Calculated properties

When TlRbFr2Cl6 (Fm-3m, cubic) is calculated with r²SCAN+rVV10, the rubidium 4p occupation number per atom is 6.0, the mean energy of the filled rubidium 4p states measured from the valence band edge is -8.15 eV, the thallium 6s occupation number per atom is 1.0, the mean energy of the filled thallium 6s states measured from the valence band edge is -5.51 eV, the thallium 6p occupation number per atom is 1.4 and the chlorine 3p occupation number per atom is 5.6.
When La4CS2 (Cmmm) is calculated with DFT-PBEsol, the elastic Debye temperature θ_D is 272.5 K.
We ran DFT (r2SCAN) on Zn4PdSc (F-43m, cubic) and found that its color coordinate L* is 81, its CIELAB a* is 8, its color parameter b* is 14 and its C* (CIELAB color) is 17.
We ran hybrid DFT (HSE06) on Bi2PrO4Cl (P4/mmm, tetragonal) (remark: 4f levels left out) and found that its computed minimum direct energy gap is 2.54 eV.